First-principles data

formula & space group & case & functional & remark & result \\
\hline
CsBiSe2 & R-3m, rhombohedral & - & r2SCAN & - & bulk modulus B 35 GPa \\
WPa2NaO8 & Cmmm, orthorhombic & - & r2SCAN & - & effective electron mass in the b direction 3.9 m_0; electron effective mass along the a axis 5.3 m_0; electron effective mass along c 44 m_0 \\
CsCoCrF6 & C2/m & - & HSE06 & - & magnitude of the largest Co magnetic moment within atomic spheres 2.64 μB; magnitude of the largest Cr magnetic moment within atomic spheres 2.41 μB \\
Ir2MgSc2 & Immm, orthorhombic & - & r2SCAN & - & C11 174 GPa; C12 107 GPa; C13 90.3 GPa; C22 270 GPa; C23 72.8 GPa; C33 184 GPa \\
SrB2F8 & C2/m, monoclinic & - & r2SCAN shifted to the HSE06 gap & - & b-axis refractive index at 589 nm 1.39; refractive index n at 39° from [100] (λ = 589 nm) 1.39; n at 589 nm along the indicatrix axis 15° from the crystallographic c axis 1.40 \\
lanthanum aluminum titanium niobium oxide glass (La0.59Al0.22Ti0.11Nb0.08O1.635) & - & - & r2SCAN+rVV10 & a learned potential made the glass; this method failed its lab check; its conductivities tend to be low & Allen-Feldman thermal conductivity at 600 K 0.864 W/mK \\
Ca2Rh2Zn & Immm & - & PET-OMAD-S (machine-learned potential) & - & atomic volume 19.7 Å3/atom \\
AgCu3Pd3 & P63/m, hexagonal & - & r2SCAN & - & atomic volume 13.9 Å3/atom \\
MoTlCsCl6 & P312, trigonal & - & r2SCAN+U+rVV10 & - & magnitude of the Cl quadrupole coupling constant 22.7 MHz; highest ν_NQR(Cl) 11.7 MHz \\
Ti2MnNiLa4O12 & P-1, triclinic & - & r2SCAN+U & - & formation energy -3.32 eV/atom \\
Li21Pd16H21 & Pmmm & - & r2SCAN & - & modulus of rigidity 23 GPa; Young's modulus E 56 GPa \\
YSc2Ni4Ge4 & Immm & - & r2SCAN & metallic, and in good metals electrons carry most of the heat & ratio of bulk modulus to shear modulus 1.56; longitudinal speed of sound 6.03 km s⁻¹; transverse wave speed cT 3.54 km s⁻¹; average speed of sound 3.92 km s⁻¹; Debye temperature 469 K; lower limit of lattice thermal conductivity 1.2 W/mK \\
Sr2GeO4 & P21/c & - & HSE06 & - & theoretical Eg^dir 5.48 eV; ρ 4.94 g/cc; energy relative to the most stable decomposition products -43 meV atom⁻¹ \\
AlAu4U & F-43m, cubic & - & rMS-RPBEl & - & atomic volume 19.4 Å3/atom \\
Sn4AgCo2 & R-3m, rhombohedral & - & r2SCAN & - & C11 150 GPa; C12 70.8 GPa; C13 63.7 GPa; C33 168 GPa; C44 44.7 GPa; C14 -9.0 GPa \\
TiV4Cr & P4/mmm & - & r2SCAN & - & ρ 5.96 g/cc \\
PdNiAs & P-62m, hexagonal & - & r2SCAN & - & C11 213 GPa; C12 138 GPa; C13 144 GPa; C33 209 GPa; C44 16.7 GPa \\
β-Si3N4 & - & oxygen-carbon pair (O_N–C_Si) & r2SCAN & - & lowest calculated energy vs. the NN pair (charge +1, separation 3.38 Å) 1.78 eV; lowest calculated energy vs. the NN pair (charge +1, separation 3.91 Å) 1.81 eV \\
Li3ScB2O6 & P21/c, monoclinic & CB electrons & r2SCAN with spin–orbit coupling & - & thermoelectric power (TEP) at 900 K with doping of 1e+18 per cubic centimetre -798 μV K⁻¹; thermoelectric power (TEP) at 900 K with doping of 1e+19 per cubic centimetre -600 μV K⁻¹; thermoelectric power (TEP) at 900 K with doping of 1e+20 per cubic centimetre -402 μV K⁻¹; thermoelectric power (TEP) at 900 K with doping of 1e+21 per cubic centimetre -207 μV K⁻¹ \\
sillenite-type TiBi12O20 & - & bismuth-on-titanium antisite defect, in the growth that favours it most & r2SCAN with HSE06 band edges & further charges may be stable & formation energy in the +1 charge state with the Fermi level at the valence band maximum -0.27 eV; formation energy in the -1 charge state with the Fermi level at the valence band maximum 2.51 eV \\
Ru2Fe2Sr8O13 & C2/m, monoclinic & - & r2SCAN+U & - & n-type DOS effective mass 13 m_0; effective DOS Nc (T = 300 K) 1.2e+21 cm⁻³; energy of the next same-spin conduction band above the lowest conduction band 0.13 eV; hole density-of-states effective mass 16 m_0; effective density of states in the valence band at 300 K 1.5e+21 cm⁻³; E(VB) − E(VB−1) in the spin channel of the valence-band maximum 0.52 eV \\
Al4ZnSb4Te & R3m, rhombohedral & - & PBEsol & - & ρ 4.495 g/cc; mean distance to the closest neighbouring atom 2.645 Å; lattice parameter a 4.352 Å; unit-cell edge length c 53.24 Å; avg. NN distance at the Zn site (4 neighbors) 2.658 Å \\
BeSiB2N4 & I-42m, tetragonal & - & r2SCAN & - & ρ 3.39 g/cc; energy relative to the most stable decomposition products 175 meV atom⁻¹; cohesive energy 6.21 eV/atom \\
Heusler GaVFe2 & - & - & r2SCAN & - & maximum on-site magnetic moment 2.19 μB; magnetization 0.00 T; unsigned degree of spin polarisation at EF 0.00 % \\
Nb4TiTaSi4 & P4/m, tetragonal & +1% biaxial strain in the (001) plane, other dimensions held & rev-vdW-DF2 & - & electronic density of states near the Fermi level (within about 0.2 eV) 0.565 states/eV per atom \\
VTiCAs & P-3m1, trigonal & - & r2SCAN & - & interband ε2 averaged over 800–2500 nm 46 \\
Rb3HgNp2O9 & P-3m1 & - & HSE06 & - & theoretical Eg^dir 2.47 eV \\
sinoite (Si2ON2) & - & boron replacing nitrogen & r2SCAN with HSE06 band edges & further charges may be stable & emission linewidth at 300 K for electron capture by the 0 charge state 0.68 eV \\
Sn2InFe3 & P6/mmm, hexagonal & - & MACE-MPA-0 (machine-learned potential) & not the ground state & G_VRH 45.22 GPa; polycrystalline Young's modulus (Hill) 116.6 GPa; elastic tensor component C11 160.9 GPa; elastic tensor component C12 79.35 GPa; elastic tensor component C13 45.18 GPa; elastic tensor component C33 171.5 GPa \\
Ca3SeS2 & P-3m1 & (10-10) surface, ending in Ca (out of CaS) over S (out of CaS) and CaSe, from the bulk band edges & HSE06 & - & conduction band minimum below the vacuum level 0.21 eV \\
HfMoSi2C4 & P3m1 & on the lattice of TiMoSi2C4 & MACE-MPA-0 (machine-learned potential) & - & elastic tensor component C11 321.2 GPa; elastic tensor component C12 143.2 GPa; elastic tensor component C13 204.1 GPa; elastic tensor component C33 125.5 GPa; elastic tensor component C44 19.09 GPa \\
Zn6Au5 & Immm, orthorhombic & - & r2SCAN & - & electronic density of states at the Fermi level N(EF) 0.27 per eV per atom \\